Computed values

formula & symmetry & system & theory & remark & result \\
\hline
monoclinic TiTaNb2Mo & P21/m & - & DFT (r2SCAN) & - & elastic constant (C44) 67.9 GPa; elastic constant (C55) 62.5 GPa; elastic constant (C66) 61.2 GPa; elastic constant (C15) 10.2 GPa; elastic constant (C25) -13.0 GPa; elastic constant (C35) -7.0 GPa \\
rhombohedral Y4Ru2Zn & R-3m & - & DFT (r2SCAN) & - & plasma frequency 3.86 eV; rms Fermi velocity 4.56 ×10⁵ m/s; resistivity times mean free path 15.7 ×10⁻¹⁶ Ω m²; lowest plasma frequency 3.45 eV; highest plasma frequency 4.05 eV; resistivity times mean free path along best axis 14.4 ×10⁻¹⁶ Ω m² \\
TaNb2Re3 & P-3m1 & (12-32) surface & DFT (r2SCAN) & - & work function 4.04 eV \\
trigonal Sb(SO4)2 & P-3m1 & - & r2SCAN+rVV10 & - & absorption of a small sphere in water (400 to 700 nm) 7.2 μm²/μm³; absorption of a small sphere in water (700 to 1350 nm) 4.0 μm²/μm³ \\
tetragonal Ni3P & I-4 & - & DFT (r2SCAN) & - & states at the Fermi level 0.54 per eV per atom \\
triclinic ordered In0.5Ga1.5O3 & P-1 & Ga_{In} center & r2SCAN with HSE06 band edges & - & unpaired electrons (charge +1) 1; unpaired electrons (charge 0) 0.00 \\
orthorhombic SrLaZn10 & Pmmm & - & DFT (r2SCAN) & - & colour CIELAB (L*) 84; colour CIELAB (a*) -3; colour CIELAB (b*) -1; colour CIELAB (C*) 3 \\
tetragonal Zn3Be3Se4S2 & I-42d & - & hybrid DFT (HSE06) & - & calculated least direct gap 3.71 eV \\
tetragonal CdAc2O4 & I4/mmm & - & hybrid DFT (HSE06) & - & calculated band gap 1.98 eV \\
CaTiZnGa & F-43m & - & DFT (r2SCAN) & - & density 4.763 g/cm³; mean distance to the nearest neighbour 2.934 Å; lattice constant a 6.775 Å; mean distance from the Ti site to its 8 nearest neighbours 2.934 Å \\
rhombohedral Bi2GeS4 & R-3m & - & Meep, on r2SCAN with the gap of HSE06 & - & wire-grid extinction ratio at 193 nm 10.7 dB; wire-grid transmittance at 193 nm 26 % \\
Fm-3m Fe3Si(111) on C2/c Lu2SiO5(10-1) & - & - & r2SCAN+rVV10 & - & shortest distance across 1.88 Å; interface dipole -0.314 eV \\
monoclinic Ag2Ti4O9 & C2/m & valence-band holes & r2SCAN+SOC & - & highest power factor over relaxation time (300 K) 10 ×10¹⁰ W/(m K² s); highest power factor over relaxation time (600 K) 13 ×10¹⁰ W/(m K² s); highest power factor over relaxation time (900 K) 14 ×10¹⁰ W/(m K² s) \\
rocksalt InN & Fm-3m & at a temperature of 300 K & DFT (r2SCAN) & - & cubic forces at classical thermal displacements percent of harmonic 16; four phonon percent of heat carrying phonons scattering 9; tunnelling percent of conductivity 2 \\
tetragonal Ca4Pt2FeNiN2 & I4/mmm & (001) plane strained biaxially by +1.6%, remaining dimensions unchanged & DFT (PBEsol) & - & net moment 0.13 μB/atom \\
monoclinic OsC2O2IBr & Cc & - & r2SCAN+rVV10 & - & net moment 0.00 μB/atom \\
Y2RuAuC & P4/mmm & - & DFT (r2SCAN) & - & states at the Fermi level 0.45 per eV per atom \\
trigonal MnCo3Ge2 & P-3m1 & - & DFT (r2SCAN) & - & magnetisation 1.02 T; spin polarisation at Fermi level 58 % \\
rhombohedral Ra4CoRe2O12 & R-3m & - & hybrid DFT (HSE06) & - & calculated least direct gap 2.78 eV; calculated band gap with spin-orbit coupling 2.74 eV \\
Cs3Sc2CrTe6 & C2/m & - & r2SCAN+rVV10 & - & mean electron mass 1.70 m_e \\
monoclinic SrLa5Sb6 & C2/m & - & r2SCAN+rVV10 & - & band centre from the Fermi level (filled shells, Sb 5p) -1.16 eV \\
KGdFeO3 & Cmcm & - & DFT (r2SCAN) & - & Curie temperature 83 K; mean field temperature 185 K; Curie Weiss temperature -154 K; spin wave stiffness 31 meV Å²; exchange stiffness 0.36 pJ/m \\
monoclinic PtGeS3 & C2/m & at a temperature of 600 K & r2SCAN+rVV10 & - & lattice thermal conductivity within one 100 nm grain (a) 0.58 W/(m K); lattice thermal conductivity within one 100 nm grain (b) 17 W/(m K); lattice thermal conductivity within one 100 nm grain (c) 0.72 W/(m K) \\
amorphous Al2O3 & - & Te on Al's site, mean over sites & hybrid DFT (HSE06) & this method missed its lab check; a learned potential made the glass; often inside a band & vertical level above valence band (charge +2 to +3) -1.10 eV; vertical level below conduction band (charge +2 to +3) 6.56 eV; vertical level above valence band (charge +1 to 0) 5.67 eV; vertical level below conduction band (charge +1 to 0) -0.21 eV \\